Ca7MgPd in F-43m by r2SCAN meta-GGA -> calculated Eg 0.00 eV
Rb2K5Au5O2 in Immm by r2SCAN meta-GGA -> ΔE_hull 27 meV/atom, cohesive energy per atom 2.71 eV per atom, density 5.71 g/cm3, ΔHf (incl. SOC) -0.639 eV per atom
NaPb3PmO5 in P21/m by r2SCAN meta-GGA -> density 6.77 g/cm3, formation energy with respect to competing phases 50 meV/atom
Br6Cu2Tc in R-3 by r2SCAN+rVV10 -> TCW -114 K
CN4Ti8 in R-3m by r2SCAN meta-GGA -> L* (CIELAB colour) 77, CIE a* 0.00, yellowness (b*) 0.00, CIELAB chroma C* 0.00
dysprosium dialuminide in Fd-3m by r2SCAN meta-GGA -> Dy 5d orbital occupancy per atom 2.3, EF-referenced center of mass of the occupied Dy 5d partial DOS -1.88 eV, Al 3p orbital occupancy per atom 2.2, EF-referenced center of mass of the occupied Al 3p partial DOS -3.09 eV
ordered Sn0.25Si0.375Ge0.375 in Pm, -1% axial strain in the [001] direction by GFN1-xTB (tight binding) (remark: without LO-TO splitting) -> highest Γ-point phonon frequency 374 cm^-1
F6FeTi in P-1 by r2SCAN+U -> centroid of the Fe-projected phonon DOS 212 cm^-1, centroid of the Ti-projected phonon DOS 364 cm^-1, centroid of the F-projected phonon DOS 288 cm^-1
Ca2Ag2CuNi7 in Pm by MACE-MPA-0 (machine-learned potential) -> heat of formation -0.08 eV per atom
Cu2Ga2ScY in P-3m1, under 6 GPa pressure by vdW-DF-cx -> N(E) within ~0.2 eV of EF 0.514 states/eV per atom
InS(010)/GaAs(110) heterojunction by r2SCAN+rVV10 with HSE06 band edges -> VBO (InS − GaAs) -0.562 eV, CBO (InS − GaAs) 0.0197 eV
Cl6K3Tb in P2_1/c by r2SCAN+rVV10 (remark: 4f levels left out) -> ΔE_hull 24 meV/atom, density 2.70 g/cm3
Cs2S3Si in C2/m by ensemble Monte Carlo (on r2SCAN's valleys corrected by HSE06) (remark: still rising where the simulation ends) -> maximum of the electron velocity–field curve 0.58 10⁷ cm/s
AgBi2In8 in C2/m by r2SCAN meta-GGA -> elastic stiffness C44 6.6 GPa, elastic stiffness C55 5.0 GPa, elastic stiffness C66 5.3 GPa, elastic stiffness C15 -5.8 GPa, elastic stiffness C25 -0.7 GPa, elastic stiffness C35 0.5 GPa
InAs/Al0.5625Ga0.4375Sb on InAs0.8125Sb0.1875(001) by HSE06 + spin-orbit coupling -> CBO (Al0.5625Ga0.4375Sb − InAs) 1.328 eV, VBO (InAs − Al0.5625Ga0.4375Sb) -0.290 eV, calculated Eg(InAs) 0.169 eV, calculated Eg(Al0.5625Ga0.4375Sb) 1.207 eV
La6SiSb2S3 in C2/m by r2SCAN+rVV10 -> volume-specific absorption cross-section σ_abs/V of a small sphere in H₂O (400–700 nm) 13 μm²/μm³, volume-specific absorption cross-section σ_abs/V of a small sphere in H₂O (700–1350 nm) 9.5 μm²/μm³
CoIrMgNb in F-43m by r2SCAN meta-GGA -> maximum sphere-projected spin moment 1.58 Bohr magnetons
Al4Co3 in I4/mmm, under biaxial strain of +1.5% in the (001) plane by HSE06 hybrid DFT -> net magnetization 0.51 μB per atom
C4Nb5Ti in C2/m by r2SCAN meta-GGA -> EFG tensor eigenvalue Vzz for Ti 0.45 ×10²¹ V/m², (Vxx − Vyy)/Vzz at the Ti site 0.52, magnitude of the Ti quadrupole coupling constant 2.68 MHz, Ti NQR frequency ν_NQR (highest line) 0.557 MHz
Bi2ClCrSe4 in C2/m by r2SCAN+rVV10 -> nearest-neighbour Cr–Se distance 2.56 Å, nearest-neighbour Bi–Se distance 2.77 Å, nearest-neighbour Bi–Cl distance 3.12 Å
CaGa4O7 in C2/c by r2SCAN meta-GGA -> frequency of the strongest Raman-active phonon 539 cm^-1, area percentage of the strongest Raman peak 37, absolute Raman scattering efficiency of the strongest line 62 ×10⁻⁹ per cm per sr, Raman efficiency summed over all modes 170 ×10⁻⁹ per cm per sr, mean optical dielectric constant 3.15
Ca5P8 in C2/m, holes by r2SCAN + spin-orbit coupling -> (PF/τ)_max (300 K) 9.2 ×10¹⁰ W/(m K² s), (PF/τ)_max (600 K) 21 ×10¹⁰ W/(m K² s), (PF/τ)_max (900 K) 30 ×10¹⁰ W/(m K² s)
W2N in P63/mmc by BEEF-vdW -> wavenumber of the lowest-lying optical phonon at the Brillouin zone centre (negative if imaginary) 44.39 cm^-1
K2Li2O4Th in C2/m by M08-SO -> calculated smallest direct gap 6.612 eV
InGaB2As4 in Amm2 by r2SCAN meta-GGA -> wavenumber of the lowest-lying optical phonon at the Brillouin zone centre (negative if imaginary) 50.69 cm^-1
ordered Ti0.5Hf0.5Mn2 in P-3m1 by SevenNet-0 (machine-learned potential) (remark: without LO-TO splitting) -> highest Γ-point phonon frequency 265 cm^-1
Cl3F3GeSi in C2/m, under 2 GPa pressure by rVV10 -> electron effective mass 0.76 m₀
barium cobalt orthosilicate in P6_3 by r2SCAN+U -> heat of formation -2.73 eV per atom
BiHfPZr in P-3m1 by r2SCAN meta-GGA -> heat of formation -1.02 eV per atom
ordered YIn0.75Ga0.25 in P4/mmm by r2SCAN meta-GGA -> EFG tensor eigenvalue Vzz for Ga 0.68 ×10²¹ V/m², (Vxx − Vyy)/Vzz at the Ga site 0.00, magnitude of the Ga quadrupole coupling constant 2.80 MHz, Ga NQR frequency ν_NQR (highest line) 1.40 MHz
C5Mo4SiW2 in P3m1 by HSE06 hybrid DFT -> calculated Eg 0.00 eV
Cu2WO4 in P-1, (01-1) surface, ending in half a plane of Cu over O, from the bulk band edges by HSE06 hybrid DFT -> surface EA 3.95 eV